Computed values

Formula & Symmetry & Method & Result \\
\hline
BaSrHfTiO6 & Pmm2 & PBE & unit-cell volume 136.8 Å³; number of formula units Z 1 \\
TiVZn4 & P4/mmm & MACE-MPA-0 (machine-learned potential) & unit-cell volume 86.22 Å³; number of formula units Z 1 \\
ScIn5 & Fmmm & r2SCAN & unit-cell volume (Z = 8) 1157 Å³ \\
elemental tantalum & I4/mmm & LDA & unit-cell volume (2 atoms) 35.05 Å³; volume per atom 17.52 Å³ \\
Sc2Au2CdCu & I4/mmm & HISS & unit-cell volume (Z = 4) 436.0 Å³ \\
Cd3SbBr3 & Pm-3m & SevenNet-0 (machine-learned potential) & unit-cell volume 208.1 Å³; number of atoms in the cell 7; volume per atom 29.73 Å³ \\
SnMgSe2 & P63mc & vdW-DF2 & unit-cell volume (8 atoms) 252.2 Å³; volume per atom 31.53 Å³ \\
AgSn & Cmcm & optB88-vdW & unit-cell volume 181.7 Å³; number of atoms in the cell 8 \\
AsP3Te6 & Cm & HSE06+D3(BJ) & unit-cell volume (Z = 2) 500.8 Å³ \\
Sr2Pb3O8 & C2/m & PBEsol & unit-cell volume 425.1 Å³; number of atoms in the cell 26 \\
PrRh2Sn4 & Pnma & r2SCAN & unit-cell volume 603.4 Å³; number of atoms in the cell 28 \\
Au4InSi & P-1 & MACE-MPA-0 (machine-learned potential) & unit-cell volume (Z = 2) 239.0 Å³ \\